{"formula": "Ti₃Ag", "sg": "No. 223", "xc": "LAK", "cell volume [Å³]": 140.8, "number of formula units Z": 2}
{"formula": "B₄CN₃", "sg": "No. 215", "xc": "DFT-r2SCAN", "unit cell volume (8 atoms) [Å³]": 48.88}